| Formula | Method | Remark | Interlayer binding energy per unit area [meV/Å^2] | Vertical distance between the layers [Å] | Interface dipole energy [eV] |
|---|---|---|---|---|---|
| WTe2/In2Se3-oct van der Waals heterostructure | r2SCAN+rVV10 | unreliable, as it has next to no gap | 16.2 | 3.66 | -0.800 |
| MoSeS/MoSSe van der Waals heterostructure | r2SCAN+rVV10 | - | 17.59 | 3.489 | 0.071 |
| ZrNBr on In2Se3-tet | r2SCAN+rVV10 | - | 12.3 | 3.54 | -0.0521 |
| Mo0.75W0.25S2/WTe2 van der Waals heterostructure | r2SCAN+rVV10 | - | 17.75 | 3.641 | 0.117 |
| CdPSe3/WSeTe van der Waals heterostructure | r2SCAN+rVV10 | - | 15.1 | 3.76 | -0.000678 |
| WSi2N4/Mo0.5W0.5Se2 van der Waals heterostructure | r2SCAN+rVV10 | - | 19.22 | 3.385 | -0.146 |
| Cu2WS4/WTe2 van der Waals heterostructure | r2SCAN+rVV10 | - | 14.74 | 3.459 | 0.107 |
| WSe2/Bi2Te3 van der Waals heterostructure | r2SCAN+rVV10 | - | 15.2 | 3.59 | -0.0374 |
| MoTeS/MoSSe van der Waals heterostructure | r2SCAN+rVV10 | - | 17.8 | 3.44 | 0.106 |
| GaSe/Sb2Te2Se van der Waals heterostructure | r2SCAN+rVV10 | - | 13.37 | 3.647 | -0.033 |
| GeS/BiOI van der Waals heterostructure | r2SCAN+rVV10 | - | 14.29 | 3.491 | 0.089 |
| BiBrTe/MgAl2Se4 van der Waals heterostructure | r2SCAN+rVV10 | - | 11.10 | 3.695 | 0.069 |